Computed values

When RbAg2Se2 in No. 139 (slab: large) is calculated with DFT-r2SCAN, the adsorption energy of OH by r2SCAN is 0.95 eV.